First-principles data

Within DFT-r2SCAN, triclinic ReSi₁₈(NH)₉(NH₂)N₂₀ (space group P1, No. 1) is found to have a shear modulus of 87 GPa and an elastic modulus of 204 GPa.
Within DFT-r2SCAN, orthorhombic Ca₂RhPtZn (space group Imm2, No. 44) is found to have a shear modulus of 35.4 GPa, an elastic modulus of 93.3 GPa, a Poisson's ratio of 0.32, a mass per unit volume of 7.20 g/cm³, a B of 82.9 GPa and a universal anisotropy index (5G_V/GR + KV/KR − 6) of 0.53.
triclinic CuSiF₆ (space group P1̄, No. 2) was studied in DFT-r2SCAN, where its shear modulus equals 31.5 GPa, its elastic modulus equals 75.5 GPa, its Poisson's ratio equals 0.20, its mass per unit volume equals 3.91 g/cm³, its B equals 37.0 GPa and its universal anisotropy index (5G_V/GR + KV/KR − 6) equals 2.3.
orthorhombic KBa₂SrPOTe (space group Imm2, No. 44) was studied in r²SCAN+rVV10, where its shear modulus equals 18 GPa and its elastic modulus equals 46 GPa.